DFT results

| compound | space group | method | result |
|---|---|---|---|
| FeB2O4 | I-4 | r²SCAN+U | shear modulus 76 GPa; Young's modulus 201 GPa |
| La3RhPt | P21/m | r2SCAN | shear modulus 17.7 GPa; Young's modulus 48.1 GPa; Poisson ratio 0.36; density 8.06 g/cm³; hydrostatic bulk modulus 57.0 GPa; universal anisotropy index 0.49 |